Simulation summary

When Er₃NdS₆ (P2₁/m) is calculated with DFT-HSE06, the ε_inf is 6.05, the refractive index n is 2.46, the n_max − n_min is 0.038, the sub-gap reflectivity R is 0.178 and the electronic polarizability is 34.7 Å³ per formula unit.
We ran DFT-HSE06 on gallium monoxide (P4₁2₁2) and found that its ε_inf is 3.57, its refractive index n is 1.89, its n_max − n_min is 0.114, its sub-gap reflectivity R is 0.095 and its electronic polarizability is 3.53 Å³ per formula unit.
When BaAsSe₂ (C2) is calculated with r²SCAN and r²SCAN+rVV10, the ε_inf is 7.03, the ε_0 − ε_∞ is 7.26, the refractive index n is 2.65, the n_max − n_min is 0.642, the sub-gap reflectivity R is 0.205 and the electronic polarizability is 19.7 Å³ per formula unit.
When NbS₂Cl₂ (C2/m) is calculated with DFT-HSE06, the ε_inf is 4.93, the refractive index n is 2.22, the n_max − n_min is 0.406, the sub-gap reflectivity R is 0.144 and the electronic polarizability is 14.7 Å³ per formula unit.
When PbAsF₇ (P-1) is calculated with r²SCAN and r²SCAN+rVV10, the ε_inf is 2.61, the ε_0 − ε_∞ is 14.0, the refractive index n is 1.62, the n_max − n_min is 0.035, the sub-gap reflectivity R is 0.055 and the electronic polarizability is 9.52 Å³ per formula unit.
Experimentally, Lu2O3 (C2/m) has a refractive index of 1.99 (B-type, at 589 nm, only one index listed). Experimentally, Lu2O3 (Ia-3) has an electronic permittivity of 4. When monoclinic Lu2O3 (C2/m) is calculated with DFT-HSE06, the ε_inf is 3.90, the refractive index n is 1.97, the n_max − n_min is 0.036, the sub-gap reflectivity R is 0.107 and the electronic polarizability is 7.54 Å³ per formula unit.
We ran DFT-r2SCAN on Ga₂GeSe₄ (Cccm) (remark: has imaginary modes) and found that its ε_inf is 11.1, its refractive index n is 3.33, its n_max − n_min is 0.162, its sub-gap reflectivity R is 0.289, its electronic polarizability is 31.1 Å³ per formula unit and its max. polar LO freq. is 276 cm⁻¹.
We ran DFT-HSE06 on AlLi₅S₄ (P2₁/m) and found that its ε_inf is 3.96, its refractive index n is 1.99, its n_max − n_min is 0.042, its sub-gap reflectivity R is 0.110 and its electronic polarizability is 19.7 Å³ per formula unit.
When Rb₆OBr₄ (R-3c) is calculated with DFT-HSE06, the ε_inf is 2.55, the refractive index n is 1.60, the n_max − n_min is 0.008, the sub-gap reflectivity R is 0.053 and the electronic polarizability is 32.0 Å³ per formula unit.
In the lab, RbBe2(BO3)F2 (R32) shows a size of the birefringence of 0.08 (single crystal, at 200 nm). When RbBe2(BO3)F2 (R-3c) is calculated with DFT-r2SCAN, the ε_inf is 2.16, the ε_0 − ε_∞ is 2.68, the refractive index n is 1.47, the n_max − n_min is 0.071, the sub-gap reflectivity R is 0.036 and the electronic polarizability is 7.50 Å³ per formula unit.
When CaSr₂S₃ (Immm) is calculated with DFT-HSE06, the ε_inf is 4.30, the refractive index n is 2.07, the n_max − n_min is 0.001, the sub-gap reflectivity R is 0.122 and the electronic polarizability is 19.3 Å³ per formula unit.
When orthorhombic distrontium silicide is calculated with HSEsol, the ε_inf is 12.30, the lowest zone-centre optical mode frequency is 63 cm⁻¹ and the maximum zone-center phonon frequency with LO-TO splitting is 257 cm⁻¹.
When RuSr₂H₆ (Fm-3m) is calculated with DFT-HSE06, the ε_inf is 3.89, the refractive index n is 1.97, the n_max − n_min is 0.000, the sub-gap reflectivity R is 0.107 and the electronic polarizability is 12.8 Å³ per formula unit.
When Cs2MoS4 (Pnma) is calculated with r²SCAN and r²SCAN+rVV10, the ε_inf is 4.01, the ε_0 − ε_∞ is 2.53, the refractive index n is 2.00, the n_max − n_min is 0.047, the sub-gap reflectivity R is 0.111 and the electronic polarizability is 27.4 Å³ per formula unit.
When SnCa₃H₂ (Cmcm) is calculated with DFT-HSE06, the ε_inf is 11.0, the refractive index n is 3.32, the n_max − n_min is 0.257, the sub-gap reflectivity R is 0.289 and the electronic polarizability is 24.2 Å³ per formula unit.
When BaMoN3 (C2/m) is calculated with DFT-r2SCAN, the ε_inf is 10.1, the ε_0 − ε_∞ is 24.3, the refractive index n is 3.18, the n_max − n_min is 1.322, the sub-gap reflectivity R is 0.272 and the electronic polarizability is 15.1 Å³ per formula unit.
When CoMgTeO₆ (P-31c) is calculated with r²SCAN+U and HSE06, the ε_inf is 4.79, the ε_0 − ε_∞ is 6.42, the refractive index n is 2.19, the n_max − n_min is 0.482, the sub-gap reflectivity R is 0.139 and the electronic polarizability is 12.6 Å³ per formula unit.
We ran DFT-r2SCAN on LuP3O9 (Cc) and found that its ε_inf is 2.51.
We ran DFT-r2SCAN on ZnDyPO (R-3m) and found that its ε_inf is 7.68, its ε_0 − ε_∞ is 9.77, its refractive index n is 2.77, its n_max − n_min is 0.144, its sub-gap reflectivity R is 0.221 and its electronic polarizability is 10.8 Å³ per formula unit.
We ran DFT-r2SCAN on Ba₃CoC₃N₃ (P6₃/m) and found that its ε_inf is 6.21, its ε_0 − ε_∞ is 7.70, its refractive index n is 2.49, its n_max − n_min is 0.209, its sub-gap reflectivity R is 0.183 and its electronic polarizability is 31.2 Å³ per formula unit.
When BiSb₃Se₆ (P2₁/m) is calculated with DFT-HSE06, the ε_inf is 14.6, the refractive index n is 3.83, the n_max − n_min is 0.787, the sub-gap reflectivity R is 0.343 and the electronic polarizability is 55.6 Å³ per formula unit.
When BaAs (P-62m) is calculated with DFT-HSE06, the ε_inf is 6.99, the refractive index n is 2.64, the n_max − n_min is 0.436, the sub-gap reflectivity R is 0.203 and the electronic polarizability is 11.4 Å³ per formula unit.